DFT results

Crystal & Space group & Case & Functional & Remark & Result \\
\hline
orthorhombic Y$_5$Ru$_2$In$_2$ & Cmce, No. 64 & - & r²SCAN & - & interband ε2 (3 eV) 15; interband ε2 (5 eV) 4.8 \\
CrSeS & P63mc & - & r2SCAN+rVV10 & - & energy of formation -0.62 eV/atom \\
monoclinic La$_4$IrIn$_2$ & C2/m, No. 12 & - & r²SCAN & - & colour CIELAB (L*) 77; colour CIELAB (a*) -1; colour CIELAB (b*) 7; colour CIELAB (C*) 7 \\
monoclinic C$_{17}$H$_{16}$ClNO & P2$_1$, No. 4 & - & r2SCAN+rVV10 shifted to the HSE06 gap & - & refractive index at 589 nm (at 41° from a) 1.70; refractive index at 589 nm (along b) 1.76; refractive index at 589 nm (at 36° from c) 2.07 \\
trigonal BaMg$_2$P$_2$ & P-3m1, No. 164 & - & r2SCAN+rVV10 & without LO-TO splitting & top optical phonon 313 cm-1 \\
monoclinic Cs$_2$UO$_2$Br$_4$ & P2$_1$/c, No. 14 & - & r2SCAN+rVV10 & - & elastic constant (C46) 0.0 GPa \\
monoclinic SrCuNiF$_6$ & C2, No. 5 & - & r2SCAN+U & - & hole mass (at 5° from [10−1]) 17 m_e \\
hexagonal Au$_2$B & P6$_3$/mmc, No. 194 & - & PET-OMat-S (machine-learned potential) & - & volume 14.6 Å³/atom \\
beta-RuP$_4$ & P-1, No. 2 & temperature: 600, bands: hse06, carriers: holes, doping: 19 & AMSET without the carriers' screening of phonons (r2SCAN's bands fitted to HSE06's, with spin-orbit coupling) & - & mobility of holes at 600 K by AMSET 45 cm²/(V s); mobility of holes at 600 K by AMSET along the second-best axis 29 cm²/(V s); share of polar phonons in the pure crystal's scattering of holes at 600 K 90 %; rate at which polar phonons scatter holes in the pure crystal at 600 K 41.1 per ps; mobility with 10¹⁹ holes per cm³ at 600 K by AMSET 34 cm²/(V s); conductivity with 10¹⁹ holes per cm³ at 600 K by AMSET 54 S/cm \\
UIn₃Sc₂Te₆ & C2/m & - & r2SCAN+rVV10 & - & site moments (Sc) 0.04 μB; site moments (U) 2.70 μB \\
Sc2MnTeO8 & Cmmm & - & PBEsol0 & - & theoretical widest gap near the Fermi level 3.131 eV; theoretical gap between filled and empty levels 3.131 eV; largest spin moment on one atom 2.729 μB \\
cuprite Cu$_2$O & - & - & r²SCAN & - & mean on site force constant (Cu) 160 N/m; mean on site force constant (O) 285 N/m \\